Calculated properties

1. β-SnF2 (P212121): r2SCAN gap slope with pressure -4.9 meV/GPa, computed gap slope with log volume 0.06 eV, computed least direct gap slope with log volume 0.02 eV, hydrostatic bulk modulus 11.5 GPa; vs measured: SnF2 (monoclinic, C2/c): bulk modulus = 17.19 GPa (single crystal, 293 K, adiabatic, Hill average of single-crystal constants, ultrasonic pulse)
2. Sn(NH2)2F2 (C2/m): r²SCAN+rVV10 electron mass (along b) 0.29 m_e, electron mass (at 21° from the normal to the bc plane) 0.47 m_e, electron mass (at 21° from c) 0.58 m_e